DFT results

Calculations on tetragonal ZrOS in P4/nmm with PET-MAD-S 1.6 (machine-learned potential) yield a cell volume V (6 atoms) of 82.92 Å³ and a volume per atom of 13.82 Å³.
Calculations on Co4NiSi5 in P4/m with PBEsol yield a cell volume V (Z = 1) of 105.3 Å³.
With r2SCAN+rVV10, we obtain for tetragonal xenon dibromide (XeBr2) in P4/m, tetragonal a cell volume V of 2279 Å³, a number of formula units Z of 18 and a volume per atom of 42.20 Å³.
With r2SCAN+U, we obtain for hexagonal strontium cobaltite a cell volume V (Z = 2) of 119.0 Å³.
With r2SCAN, we obtain for triclinic Al3GaP4S12Se4 in P1, triclinic a cell volume V of 569.8 Å³ and a number of formula units Z of 1.
Calculations on tetragonal Sr2GeSiN4 in I-4, tetragonal with r2SCAN yield a cell volume V of 220.1 Å³ and a number of formula units Z of 2.
Calculations on triclinic Zr3Se2S4 in P-1, triclinic with PET-OMAD-S+D3(BJ) (machine-learned potential) yield a cell volume V of 191.2 Å³ and a number of formula units Z of 1.
With rev-vdW-DF2, we obtain for orthorhombic Ge2SeTe in Pmn2_1, orthorhombic a cell volume V of 207.0 Å³ and a number of formula units Z of 2.
Calculations on trigonal SnSi5 in P3m1, trigonal with WC yield a cell volume V of 133.8 Å³ and a number of atoms in the cell of 6.
With r2SCAN+D3(BJ), we obtain for monoclinic HfTaS2Se2 in P2/m, monoclinic a cell volume V of 132.5 Å³, a number of formula units Z of 1 and a volume per atom of 22.08 Å³.
With r2SCAN, we obtain for monoclinic CsAgF5 in C2/m, monoclinic a cell volume V (14 atoms) of 250.0 Å³.
Calculations on 15R-ZnS in R3m with r2SCAN+D3(BJ) yield a cell volume V (hexagonal axes) of 578.2 Å³, a number of formula units Z of 15 and a volume per atom of 19.27 Å³.
With r2SCAN+rVV10, we obtain for rhombohedral tungsten ditelluride (WTe2) in R3m, rhombohedral a cell volume V (hexagonal axes, Z = 3) of 233.2 Å³.
With PBEsol, we obtain for FeNi in R-3m a cell volume V (hexagonal axes, 6 atoms) of 64.50 Å³.
Calculations on orthorhombic Rh2Ge in Pnma, orthorhombic with OFR2 yield a cell volume V (12 atoms) of 165.0 Å³ and a volume per atom of 13.75 Å³.
Calculations on tetragonal KNa2AsS4 in I-42m, tetragonal with r2SCANh yield a cell volume V of 414.4 Å³, a number of formula units Z of 2 and a volume per atom of 25.90 Å³.
Calculations on HgBr2 in Pbcn with r2SCAN+rVV10 yield a cell volume V of 385.0 Å³ and a number of formula units Z of 4.
Calculations on Pb2HgS3 in Immm with LDA yield a cell volume V of 276.0 Å³ and a number of atoms in the cell of 12.
With r2SCAN, we obtain for delta2-molybdenum mononitride a cell volume V of 39.84 Å³ and a number of formula units Z of 2.
Calculations on hexagonal Zr6MnTe2 in P-62m, hexagonal with PBE yield a cell volume V (9 atoms) of 192.6 Å³ and a volume per atom of 21.40 Å³.
With Stillinger-Weber (force field), we obtain for monoclinic CdZn3S3Se in Cm, monoclinic a cell volume V of 349.3 Å³, a number of formula units Z of 2 and a volume per atom of 21.83 Å³.
Calculations on trigonal calcium metatantalate (CaTa2O6) in P-31m, trigonal with LDA yield a cell volume V of 114.2 Å³, a number of atoms in the cell of 9 and a volume per atom of 12.69 Å³.
Calculations on ScGaO3 in R-3 with LDA yield a cell volume V (hexagonal axes, Z = 6) of 308.6 Å³ and a volume per atom of 10.29 Å³.
With PBE, we obtain for perovskite-type YRh3B in Pm-3m a cell volume V (Z = 1) of 74.69 Å³.
Calculations on rhombohedral RbNF6 in R-3, rhombohedral with r2SCAN+rVV10 yield a cell volume V (hexagonal axes, Z = 3) of 309.6 Å³.
With rSCAN, we obtain for hexagonal ScMg2Se3F in P-6m2, hexagonal a cell volume V of 128.3 Å³, a number of atoms in the cell of 7 and a volume per atom of 18.33 Å³.
With GFN1-xTB (tight binding), we obtain for SiSn in P63/mmc (remark: doubtful: it relaxed to a cell whose proportions differ from the given one's by over 8%) a cell volume V (4 atoms) of 75.42 Å³ and a volume per atom of 18.86 Å³.
With PBE, we obtain for orthorhombic ZnNiB in Pmn2_1, orthorhombic a cell volume V (6 atoms) of 65.30 Å³ and a volume per atom of 10.88 Å³.
With PBEsol, we obtain for cubic MoIr3 in Pm-3m, cubic a cell volume V (4 atoms) of 57.05 Å³.
With PBE+U, we obtain for Ag2Mo2O7 in P-1 (remark: it relaxed far from the starting structure) a cell volume V of 321.2 Å³ and a number of formula units Z of 2.
Calculations on monoclinic YNiRuIrPdZn in Cm, monoclinic with r2SCAN yield a cell volume V of 2388 Å³ and a number of atoms in the cell of 156.
Calculations on orthorhombic ZrW2Si6 in C222, orthorhombic with PBEsol yield a cell volume V of 255.0 Å³, a number of atoms in the cell of 18 and a volume per atom of 14.17 Å³.